First-principles data

compound  symmetry  system  functional  remark  result
WSeTe  Pmmn  P substituting for Se, 1 in 8  r²SCAN+rVV10  doubtful  net spin magnetization integrated over the cell 0.111 μB; largest local spin magnetic moment μ_spin 0.018 μB
Hf2S5SeSn  No. 8  2D sheet, number of layers: 1  r²SCAN+D3(BJ)  -  energy of cleavage 0.30 J/m^2
ZnSnP14  Pnma  +1.5% uniaxial strain along [010]  r2SCAN  -  total energy per atom referenced to zero strain 2.461 meV/atom; stress along the uniaxial loading direction (positive for tension) 2.483 GPa
In3Ir2Ti3  No. 189  -  r2SCAN  -  ⟨V_Bader⟩(Ti) 10.4 Å³; ⟨V_Bader⟩(Ir) 23.2 Å³; ⟨V_Bader⟩(In) 21.2 Å³